| formula | symmetry | theory | result |
|---|---|---|---|
| CrNi2Ir | Pmm2 | r2SCAN + spin-orbit coupling | Cr orbital moment for magnetization along the c axis 0.057 μB |
| tetragonal Cu1 O1 P1 U1 | P4/nmm | DFT (r2SCAN) | energy offset ΔE to the next same-spin valence band 0.17 eV |